DFT results

PET-OMat-S (machine-learned potential) gives MnSnSbAsO8 (Cm) a unit cell volume of 341.1 Å³, a number of formula units Z of 2 and a volume per atom of 14.21 Å³.
HSE06 hybrid DFT predicts that CuFr$_2$Cl$_5$ (P4/mmm) has a volume of the unit cell of 284.8 Å³, a number of formula units Z of 1 and a volume per atom of 35.60 Å³.
r2SCAN meta-GGA gives AuPt$_4$Fe$_5$ (P4/m) a unit-cell volume of 141.0 Å³ and a number of formula units Z of 1.
rVV10 gives Zr$_2$SSe$_2$Te (Cm) a unit cell volume of 325.4 Å³ and a number of formula units Z of 2.
HSE06 hybrid DFT predicts that LiHg2TlO4 (I-42m) has a unit cell volume (Z = 2) of 251.9 Å³.
PBE+D3 gives Ga3PAs2 (I-4m2) a unit cell volume (12 atoms) of 269.5 Å³.
r2SCAN meta-GGA predicts that Sc$_3$C$_2$ (R$\bar{3}$c) has a cell volume V (hexagonal axes, 30 atoms) of 458.1 Å³.
DFT (PBEsol) predicts that Cu$_3$TlO$_2$ (P$\bar{3}$m1) (remark: doubtful: it relaxed to a cell whose proportions differ from the given one's by over 8%) has a unit cell volume of 91.05 Å³ and a number of atoms in the cell of 6.
DFT (PBEsol) gives NbS$_2$ (I4$_1$/amd) a unit cell volume of 221.4 Å³ and a number of formula units Z of 4.
r2SCAN meta-GGA predicts that spinel Cr$_2$ZnS$_4$ (Fd$\bar{3}$m) has a unit cell volume of 1001 Å³ and a number of formula units Z of 8.
r²SCAN+rVV10 gives ZrSiTe (P4/nmm) (remark: doubtful: it relaxed to a cell whose proportions differ from the given one's by over 8%) a unit cell volume (6 atoms) of 134.7 Å³ and a volume per atom of 22.45 Å³.
r2SCAN meta-GGA gives Al$_{14}$Mg$_3$O$_{24}$ (Cm) a unit cell volume (82 atoms) of 769.2 Å³ and a volume per atom of 9.380 Å³.